Calculated properties

r2SCAN meta-GGA run on BaAuIn5 (space group P4/mmm) finished: energy above the convex hull = 138 meV/atom, E_coh per atom = 2.84 eV/atom, N(E_F) = 0.42 per eV per atom, bare Sommerfeld coefficient = 7.00 mJ/(mol K²), D_calc = 7.84 g/cc, spin-orbit-corrected formation energy per atom = -0.350 eV/atom
r2SCAN meta-GGA run on MgTi2Al2 (space group P4/mbm) finished: energy above the convex hull = 158 meV/atom, E_coh per atom = 3.85 eV/atom, N(E_F) = 0.86 per eV per atom, bare Sommerfeld coefficient = 10.10 mJ/(mol K²), D_calc = 3.28 g/cc
r2SCAN meta-GGA run on MgNi2Cu3 (space group P6/mmm, No. 191) finished: energy above the convex hull = 96 meV/atom, E_coh per atom = 3.77 eV/atom, N(E_F) = 0.44 per eV per atom, bare Sommerfeld coefficient = 6.18 mJ/(mol K²), D_calc = 7.08 g/cc
r2SCAN meta-GGA run on Sc4SbP2 (space group Cmcm) finished: energy above the convex hull = 24 meV/atom, E_coh per atom = 4.98 eV/atom, N(E_F) = 0.61 per eV per atom, bare Sommerfeld coefficient = 10.08 mJ/(mol K²), D_calc = 4.03 g/cc, spin-orbit-corrected formation energy per atom = -1.346 eV/atom
r2SCAN+U run on SrCr2SnO6 (space group R3) finished: heat capacity C_v at 50 K = 21 J/(mol K), heat capacity C_v at 100 K = 66 J/(mol K), heat capacity C_v at 200 K = 146 J/(mol K), heat capacity C_v at 298 K = 189 J/(mol K), heat capacity C_v at 600 K = 231 J/(mol K), heat capacity C_v at 1000 K = 243 J/(mol K)
r2SCAN meta-GGA run on Ir2CoSi (space group Cmcm, No. 63) finished: energy above the convex hull = 106 meV/atom, E_coh per atom = 6.23 eV/atom, N(E_F) = 0.52 per eV per atom, bare Sommerfeld coefficient = 4.96 mJ/(mol K²), D_calc = 15.07 g/cc, spin-orbit-corrected formation energy per atom = -0.299 eV/atom
r2SCAN meta-GGA run on ordered Ba0.5Ca0.5Se (space group P4/mmm, No. 123) finished: α_V/3 (300 K) = 17.94 ×10⁻⁶ K⁻¹, Grüneisen parameter at room temperature = 1.872, constant-pressure heat capacity (Cp) at room temperature = 50.04 J/(mol K), entropy (298.15 K) = 85.74 J/(mol K)
r2SCAN meta-GGA run on RuPt2 (space group P-3m1, No. 164) finished: lowest q = 0 optical phonon frequency ν_opt (minus sign if imaginary) = 75.54 cm-1, α_V/3 (300 K) = 8.645 ×10⁻⁶ K⁻¹, CTE perpendicular to c at room temperature = 9.110 ×10⁻⁶ K⁻¹, linear expansion coefficient α_∥c at room temperature = 7.715 ×10⁻⁶ K⁻¹, Grüneisen parameter at room temperature = 2.688, constant-pressure heat capacity (Cp) at room temperature = 76.11 J/(mol K)
r2SCAN meta-GGA run on Mn3Zn (space group P4/mmm) finished: energy above the convex hull = 5 meV/atom, E_coh per atom = 2.85 eV/atom, N(E_F) = 0.55 per eV per atom, bare Sommerfeld coefficient = 5.16 mJ/(mol K²), D_calc = 6.59 g/cc
r2SCAN+rVV10 run on ordered Mg0.5Hg0.5Te (space group P-4m2, No. 115) finished: vibrational entropy S_vib at T = 50 K = 22.4 J/(mol K), vibrational entropy S_vib at T = 100 K = 44.2 J/(mol K), vibrational entropy S_vib at T = 200 K = 73.4 J/(mol K), vibrational entropy S_vib at T = 298 K = 92.0 J/(mol K), vibrational entropy S_vib at T = 600 K = 126.2 J/(mol K), vibrational entropy S_vib at T = 1000 K = 151.6 J/(mol K)
r2SCAN+rVV10 run on Ag6TcCl12 (space group R-3, No. 148) finished: energy above the convex hull = 14 meV/atom, E_coh per atom = 2.93 eV/atom, N(E_F) = 0.27 per eV per atom, bare Sommerfeld coefficient = 12.0 mJ/(mol K²), D_calc = 4.49 g/cc
r2SCAN+rVV10 run on TlSmSe2 (space group R-3m, No. 166) finished: vibrational entropy S_vib at T = 50 K = 38.8 J/(mol K), vibrational entropy S_vib at T = 100 K = 86.8 J/(mol K), vibrational entropy S_vib at T = 200 K = 149.2 J/(mol K), vibrational entropy S_vib at T = 298 K = 187.6 J/(mol K), vibrational entropy S_vib at T = 600 K = 256.4 J/(mol K), vibrational entropy S_vib at T = 1000 K = 307.2 J/(mol K)
r2SCAN meta-GGA run on BaMgCuAs2 (space group I-4m2, No. 119) finished: energy above the convex hull = 75 meV/atom, E_coh per atom = 3.49 eV/atom, N(E_F) = 0.47 per eV per atom, bare Sommerfeld coefficient = 5.60 mJ/(mol K²), D_calc = 5.40 g/cc
PBEsol+DMFT run on W2VSnSe8 (space group P3m1, No. 156) finished: Sommerfeld parameter γ = 25.50 mJ/(mol K²)
r2SCAN meta-GGA run on FeCo2Al8 (space group Immm) finished: energy above the convex hull = 61 meV/atom, E_coh per atom = 4.18 eV/atom, N(E_F) = 0.19 per eV per atom, bare Sommerfeld coefficient = 5.0 mJ/(mol K²), D_calc = 4.33 g/cc
PBEsol+DMFT run on RhPtAl2 (space group P4/mmm, No. 123) finished: Sommerfeld parameter γ = 2.384 mJ/(mol K²)